First-principles data

Formula & Symmetry & Method & Remark & Result \\
\hline
trigonal MnTi2S6 & P-3m1 & r2SCAN & - & unit cell volume (Z = 1) 179.0 Å³ \\
hexagonal MnNi & P-6m2 & LDA & not the ground state; doubtful & cell volume V 19.97 Å³; number of formula units Z 1 \\
trigonal BaMnP2Se8 & P-3 & r2SCAN & - & conventional cell volume (12 atoms) 303.6 Å³; volume per atom 25.30 Å³ \\
hexagonal KSe & P63/mmc & LDA & - & cell volume 245.7 Å³; number of atoms in the cell 8 \\
tetragonal RhPt & I41/amd & PBEsol & - & cell volume 114.1 Å³; number of formula units Z 4; volume per atom 14.26 Å³ \\
orthorhombic NiGe & - & PBEsol & - & cell volume V (8 atoms) 104.7 Å³ \\
fluorite CaF2 & - & AM05 & - & unit cell volume 161.5 Å³; number of formula units Z 4 \\
monoclinic Pt3Ge & C2/m & PET-MAD-S 1.6 (machine-learned potential) & - & unit cell volume (Z = 4) 248.2 Å³; volume per atom 15.51 Å³ \\
monoclinic Co3CuAl4 & P2/m & mBEEF & - & conventional cell volume (Z = 1) 94.13 Å³ \\
tetragonal LaNiBi2 & P4/nmm & r2SCAN & - & unit-cell volume (8 atoms) 210.7 Å³ \\
Ta2N & P-3m1 & RPBE & - & unit cell volume 41.27 Å³; number of formula units Z 1 \\
trigonal LiMnIrO6 & P-31c & PBEsol & doubtful & unit cell volume (Z = 2) 189.7 Å³ \\
rhombohedral TiMoSnS6 & R3 & BEEF-vdW & - & cell volume (hexagonal axes) 625.3 Å³; number of formula units Z 3 \\
CoNi2Al6 & I4/mmm & PW91 & - & cell volume V (18 atoms) 274.2 Å³; volume per atom 15.23 Å³ \\
InGa3P2As2 & Amm2 & LDA & - & cell volume V 353.8 Å³; number of atoms in the cell 16 \\
Mn2FeCo & P4/mmm & MEAM (force field) & - & cell volume V (Z = 2) 93.46 Å³; volume per atom 11.68 Å³ \\